Simulation summary

- cubic AgTi4Se8 in F-43m: HSE maximum absolute site-projected moment within Ti spheres 0.25 μ_B
- tetragonal LaRhIrGe2 in P4/nmm: r²SCAN 5d-projected electron count per Ir site in the occupied bands 8.1, centre of gravity of the occupied Ir 5d states with respect to the Fermi energy -2.89 eV, 4s-projected electron count per Ge site in the occupied bands 1.4, centre of gravity of the occupied Ge 4s states with respect to the Fermi energy -9.21 eV, 4p-projected electron count per Ge site in the occupied bands 2.7, centre of gravity of the occupied Ge 4p states with respect to the Fermi energy -3.66 eV
- orthorhombic ordered Sc0.75Ga0.25N in Cmmm, -1% (010) biaxial strain: WC computed minimum direct energy gap 0.434 eV
- SrHgSi in P63/mmc: r²SCAN lowest zone-centre optic mode frequency (negative when imaginary) 50.98 cm^-1
- MnInIBr2 in P21/m: r2SCAN+U+rVV10 magnitude of the spin contribution to the manganese magnetic moment in the presence of SOC 4.42 μ_B
- monoclinic V6MoRh5 in P2/m: r²SCAN DOS at the Fermi level 0.74 per eV per atom
- orthorhombic Ba4HgI5 in Immm: r2SCAN+rVV10 electron effective mass along c 0.93 m₀, effective electron mass in the b direction 2.8 m₀, m_e*[100] 7.6 m₀
- monoclinic Ba15CaHf16O48 in Cm: r2SCAN0 ΔH_f -3.69 eV/atom
- rutile VO2 in P42/mnm, +4.5% shear strain between [001] and [100]: HSE magnetization M 0.33 μB per atom
- Mn3As in Cmcm, (010) surface: r²SCAN electron work function 3.57 eV
- monoclinic Zn3(AsO4)2 (trizinc diarsenate) in P21/c, point defect As_i: r2SCAN with HSE06 band edges number of unpaired electrons in the +3 charge state 0.00, number of unpaired electrons in the +2 charge state 1, number of unpaired electrons in the +1 charge state 0.00
- tetragonal Co2CuAl in P4/mmm: PBEsol+DMFT maximum long-time d-shell magnetic moment in the paramagnetic phase 0.689 μ_B, instantaneous d-shell moment (maximum over sites) 1.498 μ_B, quasiparticle mass enhancement 1/Z 2.152